Calculated properties

| Compound | Symmetry | Case | Functional | Remark | Result | observed |
|---|---|---|---|---|---|---|
| MgIn$_{2}$Bi$_{2}$ intermetallic | Cm | - | r2SCAN+rVV10 | - | wavelength at the reflectance minimum 740 nm; minimum reflectance of the dip 60 % | - |
| LaAsP4 | P21/m | - | HSE06 with spin–orbit coupling | - | undoped thermopower at 600 K with ∇T along the direction of best electrical conduction -124 μV K⁻¹; undoped thermopower at 900 K with ∇T along the direction of best electrical conduction -109 μV K⁻¹; intrinsic Seebeck coefficient along the second most conductive axis at 300 K -695 μV K⁻¹; intrinsic Seebeck coefficient along the second most conductive axis at 600 K -339 μV K⁻¹; intrinsic Seebeck coefficient along the second most conductive axis at 900 K -238 μV K⁻¹ | - |
| Ba$_{3}$Si$_{6}$O$_{9}$N$_{4}$ | P3 | - | r2SCAN+U, at the ground state's structure | - | estimated energy of the trivalent cerium 5d state below the bottom of the conduction band 1.43 eV | - |
| Y2Zn17 | R-3m | -1.2% biaxial strain in the (0001) plane | DFT-PBEsol | - | theoretical E$_{g}$ 0.00 eV | - |
| Ti$_{3}$GeO$_{8}$ | C222 | - | r2SCAN+U | - | D$_{calc}$ 4.24 g/cc; energy above the convex hull of competing phases 29 meV per atom | - |
| In$_{2}$TiO$_{5}$ (indium titanate) | Cmcm | - | DFT-r2SCAN | - | phonon free energy at 50 K 64 meV per atom; phonon free energy at 100 K 62 meV per atom; phonon free energy at 200 K 53 meV per atom; phonon free energy at 298 K 36 meV per atom; phonon free energy at 600 K -53 meV per atom; phonon free energy at 1000 K -227 meV per atom | - |
| Fe$_{6}$RhPt intermetallic | P4/mmm | - | r2SCAN with spin–orbit coupling | - | spin part of the magnetisation 2.17 T | - |
| BaSi(PO4)2 | C2/m | - | DFT-r2SCAN | - | phonon-induced slope of E$_{g}$(T) at 300 K without thermal expansion -0.83 meV/K; band gap ZPR at fixed lattice parameters -632 meV; vibrational correction to the static bandgap at 300 K without lattice expansion -779 meV | - |
| amorphous Ta76Bi24 oxide | - | - | r2SCAN+rVV10 | a learned potential made the glass | material density 7.77 g/cc | - |
| Tl$_{2}$O$_{2}$ClI | Pmm2 | - | rVV10 | - | volume 24.3 Å3/atom | - |
| Ga$_{2}$SSe$_{2}$ | Imm2 | - | DFT-r2SCAN | - | bulk modulus K 34 GPa | - |
| Sc$_{2}$MoCr intermetallic | P4mm | - | DFT-r2SCAN | - | paramagnetic Curie temperature θ$_{p}$ 476 K; spin-wave bandwidth 316 meV | - |
| SrRhAuGa2 | P4/nmm | - | DFT-r2SCAN | metallic, and in good metals electrons carry most of the heat | Pugh's ductility index (B/G) 2.62; longitudinal speed of sound 3.87 km/s; v$_{t}$ 1.95 km/s; mean sound velocity v$_{m}$ 2.18 km/s; Debye temperature θ$_{D}$ 239 K; minimum phonon thermal conductivity 0.58 W/m·K | - |
| lanthanum phosphide (La$_{3}$P$_{2}$) | P-3m1 | - | r2SCAN+rVV10 | - | phosphorus electric field gradient (V$_{zz}$) 0.84 ×10²¹ V/m²; electric field gradient asymmetry η at the phosphorus nucleus 0.00 | - |
| Y2HfO5 | Cmcm | - | DFT-HSE06 | - | theoretical E$_{g}$ (direct) 5.96 eV; theoretical fundamental gap including spin–orbit effects 5.82 eV; D$_{calc}$ 5.87 g/cc; energy above the convex hull of competing phases 30 meV per atom | - |
| arsenopyrite-type RuAsS | - | - | DFT-HSE06 | - | theoretical E$_{g}$ 1.55 eV | optical gap = 1.2 eV (arsenopyrite type, 298 K, approximate, diffuse reflectance) |
| Rh$_{7}$Al intermetallic | Fm-3m | - | DFT-r2SCAN | - | reflectance (λ = 450 nm) 73 %; reflectance (λ = 550 nm) 79 %; reflectance (λ = 633 nm) 81 %; reflectance (λ = 650 nm) 81 % | - |
| NiIn$_{4}$Cu$_{2}$ intermetallic | I4/mmm | - | SevenNet-0 (machine-learned potential) | - | formation energy per atom -0.01 eV/atom | - |
| Ni$_{15}$IrZn$_{4}$ intermetallic | P4/mmm | - | DFT-r2SCAN | - | density of states at the Fermi level 0.70 per eV per atom | - |
| francium molybdenum silver bromide (Fr$_{2}$MoAgBr$_{6}$) | Fm-3m | - | DFT-PBEsol | - | min. optical phonon freq. at Γ (imag. as negative) 28.93 cm-1 | - |
| MgBr$_{2}$ (magnesium dibromide) | P-3m1 | - | r2SCAN+rVV10 | - | magnesium electric field gradient (V$_{zz}$) 0.112 ×10²¹ V/m²; electric field gradient asymmetry η at the magnesium nucleus 0.00; abs(C$_{Q}$) for Mg 0.539 MHz; frequency of the uppermost Mg NQR line 0.162 MHz; bromine electric field gradient (V$_{zz}$) -3.31 ×10²¹ V/m²; electric field gradient asymmetry η at the bromine nucleus 0.00 | - |
| scandium ruthenium silicide (Sc$_{2}$Ru$_{5}$Si$_{3}$) | Cmc2$_{1}$ | - | DFT-r2SCAN | - | Sc 3d contribution to N(E$_{F}$) in states per eV per Sc atom 0.47; Ru 4d contribution to N(E$_{F}$) in states per eV per Ru atom 0.82; Si 3p contribution to N(E$_{F}$) in states per eV per Si atom 0.21 | - |
| FePt (iron platinum) | Amm2 | - | DFT-PBEsol | - | min. optical phonon freq. at Γ (imag. as negative) 93.56 cm-1 | - |
| AgGaI$_{2}$Br$_{2}$ | P1 | - | r2SCAN+rVV10 | - | hole mass 20° off the c-axis 1.4 m₀; hole effective mass along a direction 12° from [1−10] 2.3 m₀; hole effective mass along a direction 19° from [110] 2.9 m₀ | - |
| strontium ruthenium oxide (Sr$_{7}$Ru$_{4}$O$_{19}$) | C2/m | - | DFT-r2SCAN | - | rms vibrational amplitude of Sr in the a direction at 298 K 0.090 Å; u$_{rms}$(Sr) along b at 298 K 0.096 Å; Sr c-axis RMS displacement at 298 K 0.084 Å; rms vibrational amplitude of Ru in the a direction at 298 K 0.062 Å; u$_{rms}$(Ru) along b at 298 K 0.066 Å; Ru c-axis RMS displacement at 298 K 0.064 Å | - |
| Li2PaMoO6 | P-1 | - | DFT-r2SCAN | - | m$_{e}$* at 26° from [11−1] 3.0 m₀; electron m* at 16° relative to the c axis 5.5 m₀; m$_{e}$* at 17° from the (010) plane normal 8.9 m₀ | - |
| CuScO$_{2}$ (copper scandium oxide) | Pna2$_{1}$ | - | DFT-r2SCAN | - | min. optical phonon freq. at Γ (imag. as negative) 67.23 cm-1 | - |
| ScGeTe3 | P21/m | - | r2SCAN+rVV10 | - | C$_{46}$ -0.9 GPa | - |
| cubic Si (110)/cubic Bi$_{2}$Sn$_{2}$O$_{7}$ (110) heterointerface | - | - | r2SCAN+rVV10 with HSE06 band edges | - | ΔE$_{v}$ (Si relative to Bi$_{2}$Sn$_{2}$O$_{7}$) 2.13 eV | - |
| Mg$_{2}$ScPd$_{2}$ intermetallic | P-3m1 | (0001) surface, slab thickness = 11.0 Å | HISS | - | theoretical E$_{g}$ 0.00 eV | - |
| C$_{14}$H$_{13}$N$_{5}$OZn | P-1 | - | r2SCAN+rVV10 | - | bulk modulus K 15 GPa | - |
| Ta$_{20.4}$Al$_{11.5}$O$_{68.2}$ glass | - | - | r2SCAN with HSE06's shift | a learned potential made the glass | theoretical Tauc-plot optical bandgap 4.861 eV; n(633 nm) 1.973 | - |